Crystal; Space group; Theory; Result
Zn8Fe4La; I4/mmm, No. 139; DFT-r2SCAN; "average atomic basin volume of lanthanum from Bader analysis 21.2 Å³; average atomic basin volume of iron from Bader analysis 13.8 Å³; average atomic basin volume of zinc from Bader analysis 15.1 Å³"
In2TlIO8; Cmmm, No. 65; DFT-r2SCAN; "average atomic basin volume of thallium from Bader analysis 16.0 Å³; average atomic basin volume of indium from Bader analysis 11.8 Å³; average atomic basin volume of iodine from Bader analysis 8.4 Å³; average atomic basin volume of oxygen from Bader analysis 13.3 Å³"
Al5Ag12Ca2; R-3m, No. 166; DFT-r2SCAN; "average atomic basin volume of calcium from Bader analysis 15.1 Å³; average atomic basin volume of silver from Bader analysis 21.7 Å³; average atomic basin volume of aluminum from Bader analysis 13.0 Å³"
Fe4O5F3; P-1; r2SCAN+U; "average atomic basin volume of iron from Bader analysis 7.5 Å³; average atomic basin volume of oxygen from Bader analysis 12.6 Å³; average atomic basin volume of fluorine from Bader analysis 11.8 Å³"
CrNaAsO; Pmma, No. 51; DFT-r2SCAN; "average atomic basin volume of sodium from Bader analysis 9.8 Å³; average atomic basin volume of chromium from Bader analysis 9.8 Å³; average atomic basin volume of arsenic from Bader analysis 33.4 Å³; average atomic basin volume of oxygen from Bader analysis 14.8 Å³"
Al3FeNa4O8; P1, No. 1; r2SCAN+U; "average atomic basin volume of sodium from Bader analysis 8.7 Å³; average atomic basin volume of iron from Bader analysis 9.8 Å³; average atomic basin volume of aluminum from Bader analysis 3.6 Å³; average atomic basin volume of oxygen from Bader analysis 18.3 Å³"
Co3Ge4; Pnma, No. 62; DFT-r2SCAN; "average atomic basin volume of cobalt from Bader analysis 12.0 Å³; average atomic basin volume of germanium from Bader analysis 14.6 Å³"
ordered Hf0.5Zr0.5Sn2; Amm2, No. 38; DFT-r2SCAN; "average atomic basin volume of hafnium from Bader analysis 17.1 Å³; average atomic basin volume of zirconium from Bader analysis 16.8 Å³; average atomic basin volume of tin from Bader analysis 25.9 Å³"
CoZr2B6; Pbam, No. 55; DFT-r2SCAN; "average atomic basin volume of zirconium from Bader analysis 11.5 Å³; average atomic basin volume of cobalt from Bader analysis 9.8 Å³; average atomic basin volume of boron from Bader analysis 8.5 Å³"
AuV6As; Pm-3, No. 200; DFT-r2SCAN; "average atomic basin volume of vanadium from Bader analysis 11.8 Å³; average atomic basin volume of gold from Bader analysis 22.4 Å³; average atomic basin volume of arsenic from Bader analysis 19.9 Å³"
hexagonal InNi3; -; DFT-r2SCAN; "average atomic basin volume of nickel from Bader analysis 12.0 Å³; average atomic basin volume of indium from Bader analysis 14.7 Å³"
Y3LaSr4Te8; R-3m, No. 166; r2SCAN+rVV10; "average atomic basin volume of strontium from Bader analysis 20.2 Å³; average atomic basin volume of lanthanum from Bader analysis 24.3 Å³; average atomic basin volume of yttrium from Bader analysis 17.8 Å³; average atomic basin volume of tellurium from Bader analysis 46.2 Å³"
SrThP2O8; C2, No. 5; DFT-r2SCAN; "average atomic basin volume of strontium from Bader analysis 17.3 Å³; average atomic basin volume of thorium from Bader analysis 17.3 Å³; average atomic basin volume of phosphorus from Bader analysis 2.8 Å³; average atomic basin volume of oxygen from Bader analysis 15.6 Å³"
Ag2SbSeS2; Cmc21, No. 36; r2SCAN+rVV10; "average atomic basin volume of silver from Bader analysis 22.4 Å³; average atomic basin volume of antimony from Bader analysis 24.2 Å³; average atomic basin volume of selenium from Bader analysis 30.4 Å³; average atomic basin volume of sulfur from Bader analysis 26.2 Å³"
IrBaN; P42/mmc, No. 131; DFT-r2SCAN; "average atomic basin volume of barium from Bader analysis 23.9 Å³; average atomic basin volume of iridium from Bader analysis 26.0 Å³; average atomic basin volume of nitrogen from Bader analysis 12.3 Å³"
dicesium chromate; Pnma, No. 62; DFT-r2SCAN; "average atomic basin volume of cesium from Bader analysis 34.7 Å³; average atomic basin volume of chromium from Bader analysis 7.1 Å³; average atomic basin volume of oxygen from Bader analysis 18.2 Å³"
CmTeF; P4/nmm; DFT-r2SCAN; "⟨V_Bader⟩(Cm) 19.2 Å³; average atomic basin volume of tellurium from Bader analysis 34.6 Å³; average atomic basin volume of fluorine from Bader analysis 12.4 Å³"
GaCuRhHf; F-43m, No. 216; DFT-r2SCAN; "average atomic basin volume of hafnium from Bader analysis 12.8 Å³; average atomic basin volume of rhodium from Bader analysis 19.6 Å³; average atomic basin volume of copper from Bader analysis 13.7 Å³; average atomic basin volume of gallium from Bader analysis 14.2 Å³"
Zn4Pd15Mn; P4/mmm, No. 123; DFT-r2SCAN; "average atomic basin volume of manganese from Bader analysis 10.7 Å³; average atomic basin volume of palladium from Bader analysis 15.7 Å³; average atomic basin volume of zinc from Bader analysis 11.2 Å³"
Cs2Mg3H8; C2/m; DFT-r2SCAN; "average atomic basin volume of cesium from Bader analysis 39.0 Å³; average atomic basin volume of magnesium from Bader analysis 6.1 Å³; average atomic basin volume of hydrogen from Bader analysis 15.1 Å³"
In5CoHf; P4/mmm, No. 123; DFT-r2SCAN; "average atomic basin volume of hafnium from Bader analysis 17.5 Å³; average atomic basin volume of cobalt from Bader analysis 15.1 Å³; average atomic basin volume of indium from Bader analysis 22.4 Å³"
Zn2Gd2SbAsO2; P4mm, No. 99; DFT-r2SCAN; "average atomic basin volume of gadolinium from Bader analysis 16.2 Å³; average atomic basin volume of zinc from Bader analysis 14.6 Å³; average atomic basin volume of antimony from Bader analysis 33.7 Å³; average atomic basin volume of arsenic from Bader analysis 28.2 Å³; average atomic basin volume of oxygen from Bader analysis 13.0 Å³"
Mn2Ca2Si2C; I4/mmm, No. 139; r2SCAN+rVV10; "average atomic basin volume of calcium from Bader analysis 14.4 Å³; average atomic basin volume of manganese from Bader analysis 11.0 Å³; average atomic basin volume of silicon from Bader analysis 29.4 Å³; average atomic basin volume of carbon from Bader analysis 11.9 Å³"
Rh5Ti4Ca; P4/mmm, No. 123; DFT-r2SCAN; "average atomic basin volume of calcium from Bader analysis 13.5 Å³; average atomic basin volume of titanium from Bader analysis 9.4 Å³; average atomic basin volume of rhodium from Bader analysis 21.5 Å³"